Computed values

DFT-r2SCAN run on PrHfO3F (space group Fd-3m) finished: conventional cell volume (96 atoms) = 1229 Å³
DFT-r2SCAN run on FeCo (space group P63/mmc) finished: cell volume (Z = 2) = 46.20 Å³